* CsMnPuS3 (Cmcm): r²SCAN+rVV10 band centre from the valence band top (filled shells, Pu 5f) -0.76 eV, electrons per atom (filled shells, S 3p) 4.8, band centre from the valence band top (filled shells, S 3p) -3.04 eV
* Sr2YGaS5 (Cmc2_1): DFT-r2SCAN elastic constant (C11) 119 GPa, elastic constant (C12) 28.3 GPa, elastic constant (C13) 29.4 GPa, elastic constant (C22) 64.4 GPa, elastic constant (C23) 39.9 GPa, elastic constant (C33) 68.1 GPa
* Li4CrSbPo2O12 (P1): DFT-r2SCAN electrons per atom (filled shells, Po 6p) 1.6, band centre from the valence band top (filled shells, Po 6p) -4.80 eV, electrons per atom (filled shells, O 2p) 4.9, band centre from the valence band top (filled shells, O 2p) -2.83 eV
* Nb3Si2 (110)/GaP (110) stack: r²SCAN+rVV10 with HSE06 band edges (remark: this method failed a lab check: a barrier's change between two metals on one substrate) electron barrier 1.22 eV, hole barrier 0.99 eV
* Cr3OsS4 (P-1): DFT (LDA) density of states within about 0.4 eV of the Fermi level 0.551 states/eV per atom
* Ti2Pt (I4/mmm): PBEsol+DMFT largest lasting moment of a d shell in the paramagnet 0.071 μB, largest instantaneous moment of a d shell 1.631 μB, mass enhancement of the quasiparticles 1.134
* Cu2FeGeSe4 (I-42m): DFT-r2SCAN computed band gap 0.54 eV
* MgCdInAsSe2 (P3m1), start: r²SCAN, carriers: electrons: G₀W₀@r²SCAN electron mass by G0W0, in the lightest direction 0.09 mₑ, electron mass by G0W0, in the heaviest direction 0.14 mₑ, assured density-of-states mass of the electrons by G0W0 0.10 mₑ, complexity factor of the electrons by G0W0 1, assured complexity factor of the electrons by G0W0 1